With r²SCAN+rVV10 with HSE06 band edges, we obtain for a film of Cu$_2$CdGeTe$_4$(110) on ScAlN$_2$(110) [wurtzite (10-10)] a VBO (Cu$_2$CdGeTe$_4$ − ScAlN$_2$) of 1.15 eV and a CBO (Cu$_2$CdGeTe$_4$ − ScAlN$_2$) of -2.53 eV.

With r²SCAN+rVV10 with HSE06 band edges, we obtain for a film of Ag$_2$GeO$_3$(001) on AlP(110) a VBO (Ag$_2$GeO$_3$ − AlP) of 0.00 eV and a CBO (Ag$_2$GeO$_3$ − AlP) of -1.03 eV.